First-principles data

When orthorhombic MgNaRb$_2$Cl$_5$ [Cmc2$_1$] is calculated with r2SCAN+rVV10, the energy separation ΔE to the next valence band is 0.00 eV.

When rhombohedral nickel subselenide [R32] is calculated with r²SCAN, the ħΩ_p is 3.3 eV, the root mean square electron velocity on the Fermi surface is 0.37 ×10⁶ m/s, the density of states at the Fermi level for both spins is 0.44 per eV per atom, the λ is 0.15, the transport e-ph coupling strength (λ$_{tr}$) is 0.16 and the energy below which phonons contribute 50% of the transport coupling constant λ$_{tr}$ is 21 meV.

When tetragonal SnPd$_4$Ca$_2$Sb$_3$ [P-4m2] is calculated with r²SCAN, the cell volume per atom is 22.4 Å³ per atom.

When trigonal AlGeTe$_3$ [P-31m] is calculated with r2SCAN+rVV10, the computed smallest direct gap including spin–orbit coupling (SOC) is 1.21 eV.

When a statistically disordered mixed crystal of HgSe$_{1-x}$Te$_x$ (x = 0.119) [P3$_2$21] is calculated with r2SCAN+rVV10, the cell volume per atom is 26.7 Å³ per atom.

We ran r²SCAN on Cr3S4 [P63/m] and found that its ρ × λ (worst axis) is 57.4 ×10⁻¹⁶ Ω m².

We ran r2SCAN+rVV10 on monoclinic CdV$_2$Cl$_6$ [C2/m] (remark: not the ground state) and found that its computed largest E$_g$ near the Fermi energy is 2.000 eV and its computed occupied-unoccupied gap is 2.000 eV.

When the 121Sb Mössbauer spectrum of trigonal AuSb$_4$Te$_7$ [P-3m1] is calculated with r2SCAN+rVV10, the ⟨δ⟩ relative to InSb is -5.38 mm/s.